First-principles data

| Compound | Symmetry | Method | Result |
|---|---|---|---|
| Sr2InTiS5 | Cmc2_1 | r2SCAN | per-atom electron population of the occupied In(5s) states 0.9; centroid of the occupied In 5s PDOS (E_VBM = 0) -7.94 eV; per-atom electron population of the occupied In(5p) states 1.6; per-atom electron population of the occupied Ti(3d) states 2.6; centroid of the occupied Ti 3d PDOS (E_VBM = 0) -2.32 eV; per-atom electron population of the occupied S(3p) states 5.0 |
| HoPtF7 | P2_1/c | r2SCAN | per-atom electron population of the occupied Ho(5d) states 0.9; centroid of the occupied Ho 5d PDOS (E_VBM = 0) -4.05 eV; per-atom electron population of the occupied Pt(5d) states 7.3; centroid of the occupied Pt 5d PDOS (E_VBM = 0) -3.23 eV; per-atom electron population of the occupied F(2p) states 5.5; centroid of the occupied F 2p PDOS (E_VBM = 0) -3.38 eV |